1. Cu2Mg2O3 [No. 12]: DFT (r2SCAN) volume of the unit cell (28 atoms) 362.3 Å³
2. L12 MnNi3 [Pm-3m]: DFT (r2SCAN) volume of the conventional unit cell (4 atoms) 44.75 Å³